Simulation summary

When amorphous titanium tellurium oxide (Ti/(Ti+Te) = 0.42) is calculated with r2SCAN (remark: a learned potential made the glass), the static dielectric constant is 23.079.